Crystal, Space group, Case, Theory, Calculated energy gap [eV]
BaPb3S4, Cmmm, +0.8% uniaxial strain along [010], PBEsol, 0.8